Hf migration by the interstitial mechanism in GaP (zinc-blende, charge 0, unpaired electrons: 2) was studied in RPA+ on r2SCAN's orbitals (remark: r2SCAN's gap at that k-point is only 0.45 eV in one structure, and the RPA is unsure at small gaps), where its migration barrier in all three dimensions equals 1.30 eV. Within HSE06, interstitial Ta diffusion in ordered zinc-blende SiGe (F-43m) (singly positive, unpaired electrons: 2) is found to have an energy barrier for three-dimensional migration of 2.04 eV.